First-principles data

| Crystal | Space group | Case | Functional | Remark | Energy of formation [eV] |
|---|---|---|---|---|---|
| GaAl6P4As3 | R3m | neutral Al vacancy (V_Al) (site 3 of 6), 42-atom supercell, referenced to the pure elements | r2SCAN | - | 5.4 |
| GdMnGe2O7 | Cmme | neutral antisite Gd on the Mn sublattice (Gd_Mn), 44-atom supercell, referenced to the pure elements | HSE06 | doubtful: it includes the strain energy of another functional's geometry | -3.0 |
| Li2SrSiO4 | I-42m | neutral antisite Si on the Li sublattice (Si_Li), 32-atom supercell, referenced to the pure elements | r2SCAN-L | doubtful: it includes the strain energy of another functional's geometry | 5.3 |
| alpha″-Fe8N | - | neutral N vacancy (V_N), nitrogen-rich environment | r2SCAN | - | 1.0 |
| intermetallic HfPtAl | P-62c | neutral Al vacancy (V_Al), 36-atom supercell, referenced to the pure elements | HSE06 | doubtful: it includes the strain energy of another functional's geometry | 3.1 |
| OsCd2C6N6 | P-31m | neutral N vacancy (V_N), 30-atom supercell, referenced to the pure elements | LDA | doubtful: it includes the strain energy of another functional's geometry | 5.1 |
| intermetallic CaLa3Pd12 | P4/mmm | neutral B interstitial (B_i), 32-atom supercell, referenced to the pure elements | r2SCAN | - | -1.1 |
| intermetallic Cu4Zn3 | I4/mmm | neutral Cu vacancy (V_Cu) (next to 8 Cu and 6 Zn), 35-atom cell, Zn-rich growth conditions | WC | doubtful: it includes the strain energy of another functional's geometry | 0.9 |
| InAlPAs | P-4m2 | neutral antisite Al on the P sublattice (Al_P), 32-atom supercell, referenced to the pure elements | PBEsol | doubtful | 3.0 |
| intermetallic SrIrIn4 | Pmma | neutral Sr vacancy (V_Sr), strontium-rich environment | r2SCAN | - | 2.8 |